First-principles data

With r²SCAN+rVV10 with HSE06 band edges, we obtain for Ti(10-11)/1L-antimonene (remark: the sheet didn't stay whole; this method failed a lab check: a barrier's change between two contacts, against spectra) an n-type Schottky barrier of 1.044 eV and a p-type Schottky barrier of 0.425 eV. With r²SCAN+rVV10 with HSE06 band edges, we obtain for Sr(111) in contact with AlN(11−20) an n-type Schottky barrier of 2.53 eV. With r²SCAN+rVV10 with HSE06 band edges, we obtain for a Pt(100) (Fm-3m)/Cu3NbSe4(100) (P-43m) stack (remark: this method failed a lab check: a barrier's change between two metals on one substrate) an n-type Schottky barrier of 0.934 eV and a p-type Schottky barrier of 1.21 eV. With r²SCAN with HSE06 band edges, we obtain for the Au3Zn/ZnO(0001) metal-semiconductor junction (remark: this method failed its lab check) an n-type Schottky barrier of -0.21 eV and a p-type Schottky barrier of 2.71 eV. With r²SCAN with hybrid band edges, we obtain for amorphous Si0.8Al0.2O0.76N0.76 on 4H-SiC (remark: a learned potential made the glass; this method failed a lab check: barrier for electrons) a conduction band offset (CBO, barrier for electrons) of 1.94 eV. Calculations on a Ti5Al2C3(0001) (R-3m)/MgSiN2(010) (Pna21) stack with r²SCAN+rVV10 with HSE06 band edges (remark: this method failed a lab check: a barrier's change between two metals on one substrate) yield an n-type Schottky barrier of 2.31 eV and a p-type Schottky barrier of 3.28 eV. With HSE, we obtain for NiSi(010)/Si(001) contact with S dopant atoms on interfacial Si sites (1.69×10¹⁴ per cm²) (remark: a nearly equal site gives another shift; this method puts another site lower; an idealized interface; the same calculation in r2SCAN failed its lab check) an electron SBH of 0.42 eV and a barrier height for hole injection from the contact of 0.73 eV. With r²SCAN with HSE06 band edges, we obtain for the Mg2Au/β-Ga2O3(100) metal-semiconductor junction (remark: this method failed its lab check) an n-type Schottky barrier of 0.05 eV and a p-type Schottky barrier of 4.14 eV. With r²SCAN+rVV10 with HSE06 band edges, we obtain for an AlB2(10-11) (P6/mmm)/KLaO2(10-14) (R-3m) stack (remark: this method failed a lab check: a barrier's change between two metals on one substrate) an n-type Schottky barrier of 2.59 eV and a p-type Schottky barrier of 2.54 eV. Calculations on the IrGa/Si(110) metal-semiconductor junction with r²SCAN with HSE06 band edges (remark: this method failed its lab check) yield an n-type Schottky barrier of 0.58 eV and a p-type Schottky barrier of 0.54 eV. With r²SCAN with hybrid band edges, we obtain for the GaN/a-Nb0.8Mg0.2O1.6N0.4 interface (remark: a learned potential made the glass; this method failed a lab check: barrier for electrons) a conduction band offset (CBO, barrier for electrons) of 0.618 eV. Calculations on a Pt(100) (Fm-3m)/AgBr(100) (Fm-3m) stack with r²SCAN+rVV10 with HSE06 band edges (remark: this method failed a lab check: a barrier's change between two metals on one substrate) yield an n-type Schottky barrier of 1.32 eV and a p-type Schottky barrier of 0.63 eV. With r²SCAN with HSE06 band edges, we obtain for the Al/β-Ga2O3(100) metal-semiconductor junction (remark: this method failed its lab check) an n-type Schottky barrier of -0.26 eV and a p-type Schottky barrier of 4.45 eV. With r²SCAN with hybrid band edges, we obtain for the 4H-SiC/a-La0.8Ti0.2O1.6 interface (remark: a learned potential made the glass; this method failed a lab check: barrier for electrons) a conduction band offset (CBO, barrier for electrons) of 0.369 eV. With r²SCAN with HSE06 band edges, we obtain for YZn12 on Si(001) (remark: this method failed its lab check) an n-type Schottky barrier of 0.37 eV and a p-type Schottky barrier of 0.75 eV. Calculations on Ag(111)/1L-GaSe with r²SCAN+rVV10 with HSE06 band edges (remark: this method failed a lab check: a barrier's change between two contacts, against spectra) yield an n-type Schottky barrier of 0.596 eV and a p-type Schottky barrier of 2.392 eV.